Calculated properties

According to r2SCAN+U, FeB2O4 (P-1) (at 600 K) has a phonon frequency at 50% of cumulative κ_lat (grain size 100 nm) of 184 1/cm and a phonon frequency at 90% of cumulative κ_lat (grain size 100 nm) of 694 1/cm.